DFT results

1. Rb3Np3ZrS8 in R-3m: hybrid DFT (HSE06) calculated minimum direct energy gap 0.95 eV
2. Pd4Ag2AlGa in Pmmm, 1 + 1 superlattice: DFT (r2SCAN) E_form -0.54 eV/atom
3. Ag6InBi in Pmm2: DFT (r2SCAN) DOS at the Fermi level 0.27 per eV per atom
4. zinc-blende ZnS, Al_Zn-Vac_Zn associate: DFT (r2SCAN) (remark: the host may rearrange around Al_Zn–v_Zn(+1)) metastable (1+/0) donor level above the valence band -0.01 eV
5. LaAcNpN4 in I4mm: DFT (r2SCAN) convex hull distance ΔE_hull 38 meV per atom, cohesive energy 5.93 eV/atom, volumetric mass density 9.30 g/cm^3, ΔEf with SOC -1.543 eV/atom
6. Co2CrO5 in C2/c: r2SCAN+U B0 213 GPa
7. Ca2FeO4 in I41/acd: r2SCAN+U plasma energy 2.18 eV, RMS Fermi velocity 4.83 ×10⁵ m/s, ρ0λ product 52.7 ×10⁻¹⁶ Ω m², lowest plasma frequency ωp 0.82 eV, maximum plasma energy ħω_p 2.61 eV, best-axis ρλ 37.6 ×10⁻¹⁶ Ω m²
8. CaHf2Zn9 in R-3m: DFT (r2SCAN) Js 0.087 T, P(EF) -10 %
9. Hf7Co2Bi2 in Imm2: DFT (r2SCAN) E_form -0.23 eV/atom
10. AgSnCl3 in P1: DFT (PBEsol) unit cell dimension a 4.233 Å, b lattice parameter 5.626 Å, c-axis lattice parameter 6.586 Å, volumetric mass density 3.658 g/cm^3, nearest-neighbor distance averaged over all atoms 2.554 Å
11. FeCuSb2 in P-3m1: DFT (r2SCAN) shear modulus G 34.4 GPa, elastic modulus 90.7 GPa, Poisson ratio (ν) 0.32, volumetric mass density 7.80 g/cm^3, bulk modulus B 82.7 GPa, universal anisotropy index A^U 0.27
12. Ir3Zn in I4/mmm: DFT (r2SCAN) B0 301 GPa
13. Ta4FeP in P4/mcc, -2.4% biaxial strain in the (001) plane: PBEsol+DMFT maximum dynamically screened moment of a d shell in the paramagnetic state 0.141 μ_B, max. instantaneous d moment 1.702 μ_B, quasiparticle mass renormalization 1.061
14. Pm-3n Mo3Ga(110) grown on R3m BaTiO3(11-20): r2SCAN+rVV10 shortest nearest-neighbour distance across the interface 1.90 Å, interface dipole Δ 0.470 eV
15. CsI2 in C2/m: r2SCAN+rVV10 conduction-band effective mass 0.51 mₑ
16. VPt2S4Te2 in C2/m, two-dimensional (2D) nanosheet, 2-layer-thick film: HISS calculated E_gap 0.00 eV